Calculated properties

## Ba2PdPH [P2_1/m, #11]
PET-MAD-S 1.6 (machine-learned potential) results
volume of the conventional unit cell (10 atoms): 253.2 Å³